Simulation summary

Crystal & Symmetry & Functional & Polarization extinction ratio (PER) of the wire grid at 365 nm [dB] & Transmission of the wire grid at 365 nm [%] \\
\hline
TiSe5 (titanium selenide) & Cmcm & Meep, on r2SCAN & 28.7 & 65 \\